First-principles data

r2SCAN predicts that the (001) surface of Ni2CuAl3 [P4/mmm] (ending in half a plane of Cu over Al) has an E$_{vac}$ − E$_{F}$ of 4.64 eV.
r2SCAN gives the (110) surface plane of Hf$_{2}$MoIn [No. 225] an E$_{vac}$ − E$_{F}$ of 4.46 eV.
r2SCAN gives the (001) surface plane of ScTi$_{2}$N$_{2}$ [No. 71] an E$_{vac}$ − E$_{F}$ of 2.52 eV.
r²SCAN+SOC gives the (10-10) surface of Nb4W3Mo2 [P-3m1] (3.9 Å film) an E$_{vac}$ − E$_{F}$ of 4.10 eV.
r2SCAN gives the (001) surface of ZrNb2SnH6 [I4/mmm] an E$_{vac}$ − E$_{F}$ of 5.00 eV.
r2SCAN predicts that the (010) surface plane of orthorhombic Ti$_{3}$Sn (Ti termination above Sn) has an E$_{vac}$ − E$_{F}$ of 4.01 eV.
r2SCAN gives the (010) surface plane of Ti$_{4}$C$_{3}$O [No. 65] (Ti$_{2}$CO termination above Ti$_{2}$C$_{2}$) an E$_{vac}$ − E$_{F}$ of 2.95 eV.
r2SCAN predicts that the (011) surface plane of Hf$_{2}$TiIr$_{2}$In$_{3}$ [No. 38] (HfIn termination above In) has an E$_{vac}$ − E$_{F}$ of 4.08 eV.
r2SCAN gives the (10$\bar{1}$0) surface plane of CuIr$_{2}$O$_{6}$ [No. 150] an E$_{vac}$ − E$_{F}$ of 6.18 eV.
r2SCAN gives a (100) film of CaScTaIr2 (about 9 Å thick, with Cu for the outermost Ir) (remark: doubtful) an E$_{vac}$ − E$_{F}$ of 3.19 eV.
r2SCAN predicts that the (112) surface plane of LaIrAs [No. 109] (Ir termination above La) has an E$_{vac}$ − E$_{F}$ of 3.47 eV.
LDA predicts that the (100) surface plane of Mg$_{4}$PdAl [No. 97] (13.4-Å-thick slab) has an E$_{vac}$ − E$_{F}$ of 3.67 eV.